{"compound": "PdTe2", "space_group": "Pa-3, no. 205", "method": "GGA-PBEsol", "unit cell volume [Å³]": 284.3, "number of atoms in the cell": 12, "volume per atom [Å³]": 23.69}
{"compound": "Mg2Ni3Ga", "space_group": "R-3m, no. 166", "method": "r²SCAN", "unit cell volume (hexagonal axes) [Å³]": 243.5, "number of formula units Z": 3}
{"compound": "MgAuAl2", "space_group": "Cmcm, no. 63", "method": "GGA-PBEsol", "unit cell volume [Å³]": 285.8, "number of formula units Z": 4}
{"compound": "Pt3Te8", "space_group": "R-3, no. 148", "method": "r²SCAN+rVV10", "unit cell volume (hexagonal axes) [Å³]": 828.0, "number of formula units Z": 3}
{"compound": "Ta5Ru", "space_group": "C2/m, no. 12", "method": "MACE-MPA-0 (machine-learned potential)", "unit cell volume [Å³]": 208.8, "number of formula units Z": 2, "volume per atom [Å³]": 17.40}
{"compound": "KNa2SbCl6", "space_group": "P4/m, no. 83", "method": "PET-MAD-S 1.6 (machine-learned potential)", "unit cell volume (Z = 1) [Å³]": 307.5, "volume per atom [Å³]": 30.75}
{"compound": "TaZrN2", "space_group": "P-6, no. 174", "method": "GGA-PBEsol", "unit cell volume [Å³]": 143.0, "number of atoms in the cell": 12, "volume per atom [Å³]": 11.91}
{"compound": "MoPtZn", "space_group": "P4mm", "method": "HISS+SOC", "unit cell volume [Å³]": 87.73, "number of atoms in the cell": 6, "volume per atom [Å³]": 14.62}
{"compound": "Ti4CrMoNi2", "space_group": "P4/mmm, no. 123", "method": "GGA-PBEsol", "unit cell volume [Å³]": 109.9, "number of formula units Z": 1}
{"compound": "TaPd5", "space_group": "P2/m, no. 10", "method": "BEEF-vdW", "unit cell volume (Z = 1) [Å³]": 95.11, "volume per atom [Å³]": 15.85}
{"compound": "Cu2B2Se3S", "space_group": "C2", "method": "HSE", "unit cell volume (16 atoms) [Å³]": 259.5}
{"compound": "Pb2SnS3", "space_group": "Pmmn, no. 59", "method": "PET-OMAD-S (machine-learned potential)", "unit cell volume (12 atoms) [Å³]": 301.5}
{"compound": "LiYF4", "space_group": "I41/a, no. 88", "method": "HSEsol", "unit cell volume (24 atoms) [Å³]": 279.6}
{"compound": "PbFBr", "space_group": "P4/nmm", "method": "PET-OMAD-S (machine-learned potential)", "unit cell volume [Å³]": 130.2, "number of formula units Z": 2, "volume per atom [Å³]": 21.70}
{"compound": "TlI-type TlCl", "space_group": "Cmcm", "method": "GGA-PBE", "unit cell volume [Å³]": 265.5, "number of atoms in the cell": 8, "volume per atom [Å³]": 33.19}
{"compound": "RuCoCu2", "space_group": "P4/mmm, no. 123", "method": "GGA-PBEsol", "unit cell volume (Z = 1) [Å³]": 47.22}